DFT results

DFT (r2SCAN) run on tetragonal TiTe (I4_1md) finished: volume of the conventional unit cell (Z = 4) = 169.7 Å³
DFT (PBEsol) run on monoclinic La4O2Te3S (Cm) finished: volume of the conventional unit cell (Z = 2) = 518.5 Å³
DFT (PBEsol) run on tetragonal LaAu4 (I4/mmm) finished: volume of the conventional unit cell (10 atoms) = 209.5 Å³
DFT (r2SCAN) run on W6Co16Si7 (Fm-3m) finished: volume of the conventional unit cell = 1324 Å³, number of formula units Z = 4
DFT (r2SCAN) run on hexagonal UHg2 (P6/mmm) finished: volume of the conventional unit cell = 71.55 Å³, number of atoms in the cell = 3
DFT (PBEsol) run on orthorhombic SnSiO4 (Fmmm) finished: volume of the conventional unit cell (48 atoms) = 1104 Å³
DFT (r2SCAN) run on orthorhombic ScMn3Si (Pnma) finished: volume of the conventional unit cell = 317.2 Å³, number of atoms in the cell = 20
r2SCAN+rVV10 run on Rb2TiO3 (Cmce) finished: volume of the conventional unit cell (48 atoms) = 933.1 Å³